First-principles data

compound; space group; method; remark; magnetic moment per formula unit [μB]
MoScGe; Pnma, No. 62; r2SCAN; -; 0.00
ScSCl; Pmmn, No. 59; r2SCAN+rVV10; -; 0.00
ThSb2; P4/nmm; LDA; -; 0.00
BaCs₂F₄; I4̄2d, No. 122; HSE06; -; 0.00
kesterite SnBeCu₂Se₄; -; r2SCAN; -; 0.00
GaFeRh₂; I4/mmm, No. 139; r2SCAN; -; 4.51
Cs2Au2Cl5; I-42m; rev-vdW-DF2; -; 0.00
Sn₄TiHf₃O₁₂; Pm, No. 6; r2SCANh; -; 0.00
Pd₂TeCl₂; Imm2, No. 44; optB86b-vdW; -; 0.00
SnBiSbO₆; P312, No. 149; r2SCAN; -; 0.00
HfSb; Cmcm, No. 63; vdW-DF-cx; -; 0.00
BaPb3V2O8; Amm2; HSE06; another spin order may be lower; 2.00
Sn₂ZnBeAs₄; I4̄, No. 82; r2SCAN; -; 0.00
Mn₃SiO₈; C2/m, No. 12; r2SCAN+U; -; 0.00
RhNi2Ag3; P4/mmm; r2SCAN+rVV10; another spin order may be lower; 1.71
AgCuTiF₈; P3m1, No. 156; LDA; -; 0.08
Cr₃Rb₂S₄; Cm, No. 8; r2SCAN+rVV10; the magnetic order is undecided; 0.00
K2Zn(N3)N; Pbam; r2SCAN+rVV10; -; 0.00
alpha-Ti₂O₃; -; r2SCAN; -; 0.00
InSc₃Se₄; R3̄m, No. 166; r2SCAN+rVV10; -; 0.00
YbP; Fm3̄m, No. 225; BLYP; -; 0.00
IrMgAs; P4/nmm, No. 129; r2SCAN; -; 0.00
TiZr₂Hf₂C₃N₂; Cm, No. 8; r2SCAN; -; 0.00
Al₂NiS₄; C2/m, No. 12; BEEF-vdW; -; 0.00